Calculated properties

## zircon lutetium orthovanadate, temperature: 300, grain: 20
Boltzmann equation in PBEsol results
PBEsol-BTE ⟨κ_lat⟩ at 300 K: 6.19 W/(m·K)
lowest directional κL at 300 K from the PBEsol phonon Boltzmann transport equation: 5.76 W/(m·K)
lattice thermal conductivity anisotropy κ_max/κ_min at 300 K (PBEsol, BTE): 1.22
average phonon linewidth-to-frequency ratio at 300 K from the Boltzmann transport equation with PBEsol: 2.61 %
coherence fraction κC/κL at 300 K (PBEsol, BTE): 5.97 %
average lattice thermal conductivity for a grain size of 20 nm at 300 K (BTE, PBEsol): 3.07 W/(m·K)
expt.: thermal conductivity 7.5 W/(m K) (single crystal, along a, undoped, approximate literature average)